DFT results

RbSc(SeO3)(SeO4) (R-3m) by r2SCAN => energy above hull 0.0 meV/atom, cohesive energy 4.46 eV/atom, density 3.62 g/cm³
In4ZrS8 (R3m), (02-21) slab by r2SCAN+rVV10 (remark: may be polar) => surface energy 0.5 J/m²
calcium silicon nitride (P21/c) by r2SCAN+SOC => valence spin splitting 0.00 meV, valence spin splitting coefficient α 0.00 eV Å, conduction spin splitting 0.00 meV, conduction spin splitting coefficient α 0.00 eV Å
In0.3125Al0.6875As0.0625P0.9375/GaAs heterojunction grown on GaAs(001) by HSE06+SOC => electron barrier from the first layer into the second -0.004 eV, hole barrier from the first layer into the second -0.767 eV, theoretical first layer's gap 2.074 eV, theoretical second layer's gap 1.304 eV
CaIrAl2 (Pnma) by r2SCAN => plasma frequency 1.65 eV, rms Fermi velocity 3.07 ×10⁵ m/s, resistivity times mean free path 61.8 ×10⁻¹⁶ Ω m², lowest plasma frequency 1.21 eV, highest plasma frequency 2.02 eV, resistivity times mean free path along best axis 44.6 ×10⁻¹⁶ Ω m²
Cs2PbF6 (P-3m1) by r2SCAN => static permittivity 7
K3Ce3SnSe8 (R-3m) by r2SCAN+rVV10 => states at the Fermi level 0.83 per eV per atom
Cd3BeS4 (I-42m), substitutional lithium on the cadmium site, 2a (0, 0, 0) by r2SCAN with HSE06 band edges => emission width at 300 K (electron capture at charge 0) 0.43 eV
Zn2SiAs3 (Imm2) by r2SCAN => resistivity times mean free path along worst axis 267 ×10⁻¹⁶ Ω m²
15R-ZnS (R3m), holes by HSE06+SOC => highest power factor over relaxation time (600 K) 26 ×10¹⁰ W/(m K² s), highest power factor over relaxation time (900 K) 46 ×10¹⁰ W/(m K² s)
BaPt2SbAs (P21/m) by r2SCAN => quadrupole coupling size (Sb) 86.8 MHz, highest NQR line (Sb) 26.0 MHz, field gradient Vzz (As) -9.87 ×10²¹ V/m², field gradient's asymmetry (As) 0.24, quadrupole coupling size (As) 74.2 MHz, highest NQR line (As) 37.5 MHz
ordered In0.375Ga0.625 (P4/mmm) by r2SCAN (remark: elastically unstable) => elastic constant (C11) 56.2 GPa, elastic constant (C12) 44.1 GPa, elastic constant (C13) 47.8 GPa, elastic constant (C33) 54.3 GPa, elastic constant (C44) 2.5 GPa, elastic constant (C66) -2.4 GPa